Calculated properties

Q: What does r²SCAN give for Pd3AgBi (space group P2_1/m)?
A: The calculated SOC-corrected band gap is 0.00 eV.

Task: estimate the r2SCAN+U+rVV10 shifted to the HSE06 gap result for KLiMnBr4 (space group P2_1/m).
Answer: long-wavelength index of refraction 1.75, high-frequency dielectric constant ε∞ 3.08, n(589 nm) 1.79, long-wavelength birefringence 0.042, double refraction for 589 nm light 0.045 and Abbe number (νd) 32